| Crystal | Space group | Functional | Remark | Result |
|---|---|---|---|---|
| Mn2LuNaO6 | Pmn2_1, #31 | r2SCAN meta-GGA | another spin order may be lower | magnetic moment 6.0 μB/formula unit |
| Be2Ru | P-62m, #189 | r2SCAN meta-GGA | - | total spin moment per formula unit 0.00 μB |